vacancy-ordered double perovskite cesium hexachlorotechnetate in #225 by time-dependent LDA -> main EELS peak energy (TDDFT) 22.9 eV
hexagonal TmIrSn in #189 by time-dependent r2SCAN -> main EELS peak energy (TDDFT) 17.2 eV